Computed values

| Compound | Symmetry | Theory | Result |
|---|---|---|---|
| BaCaCdSb2 | Cmc21 | r2SCAN and r2SCAN+rVV10 | largest component of the Pockels tensor 1.15 pm/V; maximum electro-optic figure of merit n³r 39.2 pm/V; highest n³r normalized by the relative permittivity in the field direction 2.36 pm/V |
| lithium strontium orthophosphate (LiSrPO4) | #169 | r²SCAN | largest component of the Pockels tensor 1.10 pm/V; maximum electro-optic figure of merit n³r 4.69 pm/V; highest n³r normalized by the relative permittivity in the field direction 0.63 pm/V |
| lanthanum calcium borate (CaLa2B10O19) | #5 | r²SCAN | largest component of the Pockels tensor 1.60 pm/V; maximum electro-optic figure of merit n³r 8.06 pm/V; highest n³r normalized by the relative permittivity in the field direction 0.96 pm/V |
| scandium orthoniobate (ScNbO4) | #30 | r²SCAN | largest component of the Pockels tensor 8.30 pm/V; maximum electro-optic figure of merit n³r 90.0 pm/V; highest n³r normalized by the relative permittivity in the field direction 4.05 pm/V |
| LaBiV2O8 | I-4m2 | r²SCAN | largest component of the Pockels tensor 15.8 pm/V; maximum electro-optic figure of merit n³r 136 pm/V; highest n³r normalized by the relative permittivity in the field direction 2.47 pm/V |
| Sr2ZnGe2O7 melilite | - | r²SCAN | largest component of the Pockels tensor 0.84 pm/V; maximum electro-optic figure of merit n³r 4.49 pm/V; highest n³r normalized by the relative permittivity in the field direction 0.44 pm/V |
| InAl3As4 | #215 | r²SCAN | largest component of the Pockels tensor 1.67 pm/V; maximum electro-optic figure of merit n³r 44.9 pm/V; highest n³r normalized by the relative permittivity in the field direction 4.01 pm/V; real part of the refractive index 2.998 |
| Mo2Se3S | #156 | r2SCAN and r2SCAN+rVV10 | largest component of the Pockels tensor 2.54 pm/V; maximum electro-optic figure of merit n³r 42.6 pm/V; highest n³r normalized by the relative permittivity in the field direction 6.44 pm/V |